First-principles data

With r2SCAN meta-GGA, we obtain for PdV2Ti (space group Ama2) a mean Bader basin volume (Ti) of 10.9 Å³, a mean Bader basin volume (V) of 12.9 Å³ and a mean Bader basin volume (Pd) of 21.9 Å³.